Computed values

We ran SevenNet-0 (machine-learned potential) on ZrMgF6 in C2/m (remark: doubtful) and found that its unit cell volume (16 atoms) is 264.1 Å³.

We ran DFT (r2SCAN) on BiNa2Cs in Fm-3m and found that its unit cell volume is 552.6 Å³ and its number of atoms in the cell is 16.